[r2SCAN] Ce₂MgSi₂ (P4/mbm): volume of the conventional unit cell (10 atoms) = 240.1 Å³, volume per atom = 24.01 Å³
[LDA] lead(II) oxalate (P1̄): unit cell volume = 173.0 Å³, number of atoms in the cell = 14
[mBEEF] Sn₃Pb₂Si₃ (Amm2): volume of the conventional unit cell = 482.2 Å³, number of formula units Z = 2
[MACE-MPA-0 (machine-learned potential)] CoIr₃ (Pmmm): volume of the unit cell (4 atoms) = 54.85 Å³
[r2SCAN] NaLiCu2O4 (Cm): volume of the unit cell (16 atoms) = 178.9 Å³, volume per atom = 11.18 Å³
[PBEsol] KLaBaF6 (P3): cell volume V = 144.5 Å³, number of atoms in the cell = 9, volume per atom = 16.06 Å³
[r2SCAN] RaRhCuH6 (P63/m): volume of the conventional unit cell = 623.2 Å³, number of formula units Z = 6, volume per atom = 11.54 Å³
[MACE-MPA-0 (machine-learned potential)] Cd₆SSeTe₄ (P3̄m1): volume of the unit cell = 320.3 Å³, number of formula units Z = 1, volume per atom = 26.69 Å³
[MACE-MPA-0 (machine-learned potential)] HfPtZn2 (F-43m): unit cell volume = 260.8 Å³, number of atoms in the cell = 16, volume per atom = 16.30 Å³
[r2SCAN+rVV10] NaNd₃Te₄ (P6₃/mmc): unit cell volume (Z = 2) = 521.6 Å³, volume per atom = 32.60 Å³
[r2SCAN] BaZnO2 (Cmcm): unit cell volume (Z = 4) = 248.5 Å³
[r2SCAN] HfMnAuRh (F4̄3m): unit-cell volume = 270.1 Å³, number of formula units Z = 4